First-principles data

With LDA, we obtain for NiCoC2 [P4/mmm, No. 123] a unit cell volume of 29.84 Å³, a number of formula units Z of 1 and a volume per atom of 7.460 Å³.

Calculations on δ-YH2 [Fm-3m] with vdW-DF3-opt2 yield a unit cell volume of 139.0 Å³ and a number of atoms in the cell of 12.

With r2SCAN, we obtain for CoK2RbH6 [Fm-3m, No. 225] a unit cell volume of 572.4 Å³, a number of formula units Z of 4 and a volume per atom of 14.31 Å³.

Calculations on PbCs2Se2 [Pm, No. 6] with r2SCAN yield a unit cell volume (5 atoms) of 218.4 Å³.

Calculations on KAgTe [P-6m2] with r2SCAN+SOC yield a unit cell volume (3 atoms) of 97.34 Å³.

Calculations on Ru3Sc3Ge2Si [P-62m, No. 189] with SevenNet-0 (machine-learned potential) yield a unit cell volume of 144.5 Å³ and a number of atoms in the cell of 9.

Calculations on ZrRh15Co8S32 [Cm, No. 8] with r2SCAN yield a unit cell volume of 1913 Å³ and a number of formula units Z of 2.

With PET-OMat-S (machine-learned potential), we obtain for Nb4AsP3 [Pmm2, No. 25] a unit cell volume of 132.8 Å³ and a number of formula units Z of 1.

With PBEsol, we obtain for LiAlS2 [P3m1] a unit cell volume (4 atoms) of 78.81 Å³ and a volume per atom of 19.70 Å³.

Calculations on α-yttrium trialuminide with PBE yield a unit cell volume (8 atoms) of 158.1 Å³.

With r2SCAN, we obtain for GaCa2 [P-62m, No. 189] a unit cell volume (Z = 3) of 268.5 Å³.

Calculations on NaNiMn3O8 [Cm] with PBE+U yield a unit cell volume (Z = 2) of 280.8 Å³ and a volume per atom of 10.80 Å³.

Calculations on ZnCsCl3 [R-3m, No. 166] with SevenNet-0 (machine-learned potential) yield a unit cell volume (hexagonal axes) of 1262 Å³ and a number of formula units Z of 9.

With r2SCAN+U, we obtain for Fe3NiO6 [R3, No. 146] a unit cell volume (hexagonal axes) of 299.1 Å³ and a number of formula units Z of 3.

Calculations on AlInPAs [R3m, No. 160] with r2SCAN yield a unit cell volume (hexagonal axes) of 583.0 Å³ and a number of formula units Z of 6.

With HSE06, we obtain for RuNiLaGe2 [I-4m2, No. 119] a unit cell volume of 178.8 Å³ and a number of atoms in the cell of 10.